r2SCAN+rVV10 run on CsRbPdI4 (space group Pmmm, orthorhombic) finished: volume of the conventional unit cell = 325.7 Å³, number of atoms in the cell = 7